Calculated properties

Task: estimate the DFT (r2SCAN) result for Ca₅As₄P₄ (C2/m, no. 12).
Answer: unit cell volume 621.0 Å³, number of atoms in the cell 26 and volume per atom 23.88 Å³

Q: What does DFT (r2SCAN) give for strontium magnesium fluoride (Cmc2₁, no. 36)?
A: The conventional cell volume is 319.4 Å³ and the number of atoms in the cell is 24.

Q: What does PET-OMat-S (machine-learned potential) give for cubic barium tin oxide (Pm3̄m, no. 221)?
A: The volume of the unit cell is 73.51 Å³ and the number of formula units Z is 1.

Task: estimate the DFT (PBEsol) result for hafnium silicon selenide (P4/nmm, no. 129).
Answer: volume of the conventional unit cell (Z = 2) 105.7 Å³

Q: What does DFT (PBEsol) give for Ge₂STe (Cm, no. 8)?
A: The unit cell volume is 182.3 Å³, the number of formula units Z is 2 and the volume per atom is 22.79 Å³.

Task: estimate the SCAN result for WC-type TaC (P-6m2).
Answer: unit cell volume (Z = 1) 22.71 Å³

Q: What does PET-OMat-S (machine-learned potential) give for Zn₂Mg₂Se₃S (C2, no. 5)?
A: The unit cell volume is 388.9 Å³, the number of formula units Z is 2 and the volume per atom is 24.31 Å³.

Task: estimate the hybrid DFT (HSE06) result for Fe4Al3Ge (P4/mmm).
Answer: volume of the conventional unit cell (8 atoms) 93.18 Å³

Q: What does LDA+U give for ZnMn₃F₈ (P2/m, no. 10)?
A: The unit cell volume (12 atoms) is 140.5 Å³.

Q: What does SevenNet-0 (machine-learned potential) give for NiCo₂RuSi₈ (R3m, no. 160)?
A: The volume of the conventional unit cell (hexagonal axes, Z = 3) is 487.7 Å³ and the volume per atom is 13.55 Å³.

Q: What does DFT (PBE) give for Cu₂Pt (C2/m, no. 12)?
A: The volume of the conventional unit cell (12 atoms) is 159.7 Å³.

Q: What does hybrid DFT (HSE06) give for ZnTa (P4/mmm, no. 123)?
A: The unit cell volume is 31.97 Å³, the number of atoms in the cell is 2 and the volume per atom is 15.99 Å³.

Q: What does PET-OMAD-S (machine-learned potential) give for ZnPb4 (Ccce)?
A: The cell volume is 562.9 Å³, the number of atoms in the cell is 20 and the volume per atom is 28.14 Å³.

Task: estimate the optB88-vdW result for elpasolite Cs2KScCl6 (Fm-3m).
Answer: conventional cell volume 1270 Å³ and number of formula units Z 4

Q: What does DFT (PBEsol) give for Al₂Cu₇Co (Pm, no. 6)?
A: The unit cell volume (10 atoms) is 119.1 Å³ and the volume per atom is 11.91 Å³.

Task: estimate the DFT (r2SCAN) result for Co₂CaC₂ (I4/mmm, no. 139).
Answer: unit cell volume 113.4 Å³ and number of formula units Z 2